[anisotropic Eliashberg theory in PBEsol] PdPt7 (Fm-3m): anisotropic Eliashberg Tc = 1.0 K
[r2SCAN+rVV10] Cs6O2Te (P31m): mean atomic volume = 41.1 A^3/atom
[PBE+D3(BJ)] Sn2S3Se (Pm), 2D form, 1 layer: cleaving energy = 0.32 J/m2
[DFT-r2SCAN] Cs2SbF5 (Cmcm): modulus of rigidity = 11 GPa, E = 29 GPa
[r2SCAN+D4] Lu2SbO3Br3 (P-3m1): net spin moment = 0.00 μB per atom
[Boltzmann equation in r2SCAN+rVV10] K4ZnAs2 (R-3m), temperature: 300: direction-averaged lattice thermal conductivity κL at 300 K from dispersion-corrected r2SCAN = 1.34 W m-1 K-1
[DFT-r2SCAN] KHS (R3m): crystal density = 1.73 g/cm^3, formation energy with respect to competing phases = -168 meV per atom, cohesive energy (E_coh) = 2.96 eV atom⁻¹ [measured: KHS (B22, R-3m): density = 1.71 g/cm³]
[DFT-PBEsol] ScInN2 (P3m1) (remark: doubtful): hole eff. mass (directional harmonic avg.) = 0.579 m₀
[r2SCAN+rVV10] Na2CdSe2 (P2_12_12_1): crystal density = 4.08 g/cm^3, formation energy with respect to competing phases = 25 meV per atom, cohesive energy (E_coh) = 2.85 eV atom⁻¹
[DFT-PBEsol] rock-salt TaC (Fm-3m), at 6 GPa: unit-cell edge length a = 4.414 Å, crystal density = 14.90 g/cm^3, mean nearest-neighbour distance = 2.207 Å, minimum first-shell distance around Ta = 2.207 Å, longest Ta–neighbour distance in the first coordination sphere = 2.207 Å, relative volume change = -1.665 % [measured: TaC (Fm-3m) at ambient pressure: density = 14.3 g/cm³ (298 K); TaC (cubic, Fm-3m) at ambient pressure: a = 4.454 Å]
[r2SCAN+rVV10] HfZrGeBr2 (P3m1): crystal density = 6.89 g/cm^3, cohesive energy (E_coh) = 5.10 eV atom⁻¹, density of states at the Fermi level = 0.376 per eV per atom
[DFT-r2SCAN] IrCuBe2 (P4/mmm): r2SCAN resistivity of a square wire of width 8 nm at 300 K = 14.8 micro-ohm cm
[DFT-r2SCAN] LaCoPO (P4/nmm): crystal density = 6.22 g/cm^3, formation energy with respect to competing phases = -55 meV per atom, cohesive energy (E_coh) = 5.82 eV atom⁻¹, density of states at the Fermi level = 0.22 per eV per atom
[DFT-r2SCAN] CeMnNi4 (F-43m): crystal density = 8.64 g/cm^3, formation energy with respect to competing phases = 6 meV per atom, cohesive energy (E_coh) = 4.61 eV atom⁻¹, density of states at the Fermi level = 0.45 per eV per atom
[a learned potential, harmonic, on a structure that the potential relaxed and DFT didn't] BeSnF4 (C2): frequency of the softest zone-centre optic mode with a machine-learning interatomic potential (negative when imaginary) = 68 cm⁻¹, ML-potential frequency of the top Gamma-point phonon excluding the LO shift = 849 cm⁻¹, lowest cell-doubling zone-boundary phonon frequency (MLIP, imaginary modes shown as negative) = -29 cm⁻¹, wavenumber of the largest imaginary mode from a machine-learned force field (written as negative, 0 if absent) = -29 cm⁻¹, highest phonon wavenumber calculated with a machine-learning force field = 944 cm⁻¹
[DFT-r2SCAN] Sc2Zr12Ni10Cu41 (P-6): formation energy from the elements = -0.22 eV atom⁻¹
[GFN1-xTB (tight binding)] β-SiC, -1.6% uniaxial strain along [110]: conduction-band effective mass = 0.43 m₀ [measured: unstrained SiC (3C, F-43m): electron mass = 0.32 m_e (conductivity)]
[DFT-r2SCAN] W3B (Cmcm), (010) face: work function φ = 4.63 eV
[r2SCAN+rVV10, harmonic] Cs2KAuO (Cmcm): minimum optical phonon frequency at q = 0 (r2SCAN, imaginary given as negative) = 12 cm⁻¹, max. phonon frequency at q = 0 (r2SCAN, without NAC) = 364 cm⁻¹, lowest cell-doubling phonon frequency (r2SCAN, negative if imaginary) = -20 cm⁻¹, phonon ω_min (r2SCAN, negative if imaginary, else 0) = -20 cm⁻¹, phonon cutoff frequency from r2SCAN = 364 cm⁻¹
[DFT (LDA)] Cs2TeI6 (Fm-3m), at 2 GPa: calculated lowest direct band-gap energy E_dir = 1.146 eV
[DFT-r2SCAN] AlB2-type HfB2: basal-plane resistivity due to electron-phonon scattering at 300 K = 4.752 micro-ohm cm, phonon-limited electrical resistivity ρc at 300 K = 5.761 micro-ohm cm, electron-phonon coupling strength λ = 0.137, mean free path of electrons at 300 K = 45.80 nm [measured: resistivity = 11 μΩ cm, resistivity = 10 μΩ cm]
[DFT-PBEsol] Nowotny–Juza LiZnN: lowest optical phonon frequency at Γ (imaginary shown as negative) = 343.9 cm⁻¹, mean κ_lat (T = 300 K) = 15.57 W m-1 K-1, isotopically pure lattice thermal conductivity κ_pure at 300 K, averaged over x, y and z = 18.60 W m-1 K-1
[DFT-PBE] CaMgCu (Pnma): mean atomic volume = 23.0 A^3/atom
[DFT-PBEsol] KZn4SnAs2 (P-6m2): resistivity ρ at 300 K = 49.9 micro-ohm cm
[DFT-PBE] Rb2Na2HgBi2 (R-3m): net spin moment = 0.00 μB per atom
[r2SCAN+D4] Sb2Te2S (P-3m1): crystal density = 5.79 g/cm^3, formation energy with respect to competing phases = 4 meV per atom
[PBEsol with the coupling to phonons] LiScIrAl (F-43m): Sommerfeld constant γ = 8.65 mJ/(mol K²)
[PBEsol, at 300 K with vibrations] LiPrBr2 (P6_3/mmc): finite-temperature volume V at 300 K (DFT-PBEsol, vibrations included) = 24.00 A^3/atom
[phonons alone in PBEsol, at 300 K] Ti2ZnB2 (Cmmm): electronic mean free path ℓ at T = 300 K = 13.2 nm
[a calculation of effective masses (r2SCAN on HSE06's structure, without spin-orbit coupling)] K2RuSnH6 (Fm-3m): absolute VBM offset between spin channels = 0.00 eV, larger of the average electron and hole effective masses in r2SCAN = 0.52 m₀
[PET-OMAD-S (machine-learned potential)] MgCdS2 (P-4m2), +1% biaxial strain in the (001) plane: mean κ_lat (T = 300 K) = 9.977 W m-1 K-1, in-plane (⊥ c) lattice thermal conductivity at 300 K = 11.13 W m-1 K-1, lattice thermal conductivity parallel to c (300 K) = 7.666 W m-1 K-1, isotopically pure lattice thermal conductivity κ_pure at 300 K, averaged over x, y and z = 10.26 W m-1 K-1
[DFT-r2SCAN] Y2FeN3 (Immm): mean atomic volume = 12.6 A^3/atom